monoclinic Y6CSe5 in C2/m by rev-vdW-DF2 -> density of states within about 0.4 eV of the Fermi level 0.406 states/eV per atom
trigonal Ba3YHf2O9 in P-3m1, neutral V_Ba (site 1 of 2), 30-atom cell by hybrid DFT (HSE06) -> density of states within about 0.4 eV of the Fermi level 0.625 states/eV per atom